Task: estimate the B1WC result for neutral Li in an interstitial position in AsBiCoO₅ [P1̄] (periodic cell with 32 atoms) (remark: doubtful).
Answer: computed largest spacing between adjacent energy levels near the Fermi level 1.070 eV